At the r²SCAN+rVV10 level, LiTaO3(11-20) (R3c) on top of Zn2V2O7(111) (C2/m) shows a work of separation per unit area of 1.91 J/m², a shortest interatomic distance across the interface of 1.92 angstrom and an interface dipole potential step ΔV of -0.245 eV.
According to r²SCAN+U, Am3Fe4O12Sr [Pm] has a Vzz at the Sr nucleus of 6.74 ×10²¹ V/m², a strontium electric field gradient (EFG) asymmetry parameter of 0.28, a Sr quadrupolar coupling magnitude of 49.7 MHz and a position of the highest-frequency peak in the strontium NQR spectrum of 8.23 MHz.
At the SCAN level, C4Hf2NbSi [P3m1] (remark: doubtful: it includes the strain energy of another functional's geometry) shows an E_form of -0.2 eV/atom.
According to SevenNet-0 (machine-learned potential), CuIrRuW [Pmmm] has an incompressibility of 308 GPa.
At the r2SCAN meta-GGA level, Hf3SnO8 [P1] (temperature: 300, grain: 1) shows a c-axis κ_lat at 300 K from first-principles Boltzmann transport (r²SCAN) of 5.89 W m-1 K-1.
According to r²SCAN with HSE06 band edges, fluorine on the oxygen site (F(O)) in BiO6SbSn [P-31c] has a number of unpaired electrons (q = +1) of 0.00, a number of unpaired electrons (q = 0) of 1 and a number of unpaired electrons (q = -1) of 0.00.
At the DFT (PBEsol) level, Al2GeMn [Cmcm] shows a total magnetic moment per atom of 0.1 μ_B/atom.
According to r2SCAN meta-GGA, MoS6Ta3 [P6_322] has a Ta 5d projected DOS at the Fermi level (states/eV per Ta atom) of 0.080, a Mo 4d projected DOS at the Fermi level (states/eV per Mo atom) of 0.56 and a S 3p projected DOS at the Fermi level (states/eV per S atom) of 0.021.
According to r²SCAN+U+rVV10 shifted to the HSE06 gap, KMnICl2 [P21/m] has an E_onset (direct absorption, α = 1/μm) of 5.11 eV, a calculated offset of the absorption onset above the band gap of 0.05 eV, an E_onset (direct absorption, α = 10/μm) of 5.39 eV, an optical absorption coefficient for vertical transitions at a wavelength of 589 nm of 0.00 per μm and an ideal solar cell efficiency η (thickness L = 0.5 μm, direct absorption) of 0.0 %.
According to r2SCAN meta-GGA, LiOPuSe [P4/nmm] has an E_form of -2.4 eV/atom.
At the HSE06 hybrid DFT level, Na4BaCu3F12 [Im-3] shows a largest sphere-integrated Cu moment magnitude of 0.81 μB.
At the HSE06 hybrid DFT level, a hydrogen interstitial adjacent to a native oxygen interstitial (H(i)–O(i)) in alpha-quartz O2Si [P3_221] (remark: H_i–O_i(-3) may not be converged; at or just beyond a band edge in HSE06) shows a (-1/-3) charge transition level above the VBM of 7.81 eV and a (-1/-3) charge transition level below the CBM of -0.03 eV.
According to optPBE-vdW, the (001) face of InMg5Pt6 [Immm] (12.5 Å thick film) has a surface energy per unit area of 1.5 J/m².
At the r2SCAN meta-GGA level, Cu2Pd5Te [I4/mmm] shows a mean atoms-in-molecules (AIM) basin volume for Pd of 15.7 Å^3, a mean atoms-in-molecules (AIM) basin volume for Cu of 11.5 Å^3 and a mean atoms-in-molecules (AIM) basin volume for Te of 18.2 Å^3.
At the r²SCAN+rVV10 level, In(101) on O-ended PtCoO2(0001) (delafossite structure) (remark: this method failed its lab check) shows an interface separation energy of 2.72 J/m², a work of adhesion Wad (at most 2γ_metal) of 1.03 J/m² and a wetting angle of 0 deg.
At the r2SCAN meta-GGA level, B7RhY3 [Cmcm] shows an E_form of -0.7 eV/atom.
At the r²SCAN+U level, BaLaO6Pu [P-31c] shows an absolute value of the spin moment μS at the Pu site (SOC included) of 1.13 μB and a total spin magnetic moment with spin-orbit coupling of 0.96 μB per formula unit.
According to r2SCAN meta-GGA, Ga2HfRh [Cmcm] has a reflectance at 450 nm of 48 %, a reflectance at 550 nm of 47 %, a reflectance at 633 nm of 53 % and a reflectance at 650 nm of 54 %.
At the r²SCAN+rVV10 level, C4H6N4O4 [P-1] shows a C 2p PDOS per atom integrated over occupied states of 2.3, a DOS-weighted average of E − E_VBM over occupied C 2p states of -5.66 eV, a H 1s PDOS per atom integrated over occupied states of 0.5, a DOS-weighted average of E − E_VBM over occupied H 1s states of -7.09 eV, an O 2p PDOS per atom integrated over occupied states of 4.5 and a DOS-weighted average of E − E_VBM over occupied O 2p states of -3.28 eV.
At the HSE06 hybrid DFT level, the (11-20) face of MgSe2Sr [R-3m] (10.3 Å thick film) shows a surface energy per unit area of 0.7 J/m².
At the r²SCAN with HSE06 band edges level, Al on Si's site in Cu2CdSiSeS3 [Cm] (in the growth that favours it most) shows a defect formation energy E^f for a mid-gap Fermi level of 0.51 eV.
At the r2SCAN meta-GGA level, Cu2Mg3Ni [Cmmm] shows a Drude plasma energy ħΩ_p of 6.94 eV, a √⟨v_F²⟩ of 8.39 ×10⁵ m/s, a ρ0λ product of 8.93 ×10⁻¹⁶ Ω m², a min. plasma freq. of 6.49 eV, a maximum plasma frequency of 7.21 eV and an electrical resistivity times electron mean free path (ρ·λ) for transport along the best axis of 8.52 ×10⁻¹⁶ Ω m².
According to HSE06 hybrid DFT, O7SrTi3 [P2_1/m] has a cell volume per atom of 12 Å³/atom.
According to AM05, ordered YSi1.5Ge1.5 [C2/m] (superlattice with 2/2 periodicity) has a N(E) within ~0.4 eV of EF of 0.354 states/eV per atom.
According to r2SCAN meta-GGA, Ba2CuAu4Ga3 [P-4m2] has a DOS at the Fermi level of 0.53 per eV per atom.
According to r²SCAN+U+rVV10, AlCl6CoRb [C2] has a cell volume per atom of 27 Å³/atom.
At the r²SCAN+rVV10 with HSE06 band edges level, a Zr5Te4(110) (I4/m) contact on AlN(10-10) (P6_3mc) (remark: this method failed a lab check: a barrier's change between two metals on one substrate) shows a barrier height ΦBn of 2.58 eV and a barrier height ΦBp of 3.06 eV.
According to r2SCAN meta-GGA, BiCu4In3 [C2/m] has an E_form of 0.0 eV/atom.
According to r2SCAN meta-GGA, Na3ScF7 [Cm] has a calculated band gap in the semiconducting spin channel of 7.62 eV.
At the r2SCAN meta-GGA level, the (101) face of FO3ScSr2 [P4/nmm] (O (out of ScO) termination above Sc (out of ScO) and OF, from the bulk band edges) shows a surface EA of 0.5 eV.
According to r²SCAN+rVV10, Tl3PrS3 [P21/m] has a Pr–S nearest-neighbor distance of 2.82 angstrom and a Tl–S nearest-neighbor distance of 2.93 angstrom.
According to DFT (PBEsol), the (010) face of Ir5Pt [Cmmm] (17.3 Å thick film) has a surface energy per unit area of 3.5 J/m².